{"compound": "CrReNi8", "space_group": "P4/m", "method": "DFT (PBEsol)", "calculated energy gap [eV]": 0.0}
{"compound": "Ga1 Ge1 Nb1", "space_group": "Fdd2", "system": "(010) facet", "method": "RPBE", "H adsorption energy (RPBE) [eV]": -0.08}
{"compound": "discandium carbide", "space_group": "Pnnm", "method": "DFT (r2SCAN)", "hull distance [meV atom⁻¹]": 92, "atomization energy per atom [eV per atom]": 5.71, "mass density [g/cm^3]": 3.32}
{"compound": "Au4GaSnSb2", "space_group": "I4/mmm", "method": "DFT (r2SCAN)", "number of 5d electrons per gold atom in filled states": 9.6, "normalized first moment of the occupied Au 5d projected density of states about E_F [eV]": -4.87, "number of 4s electrons per gallium atom in filled states": 1.7, "normalized first moment of the occupied Ga 4s projected density of states about E_F [eV]": -5.62, "number of 4p electrons per gallium atom in filled states": 1.9, "normalized first moment of the occupied Ga 4p projected density of states about E_F [eV]": -3.84}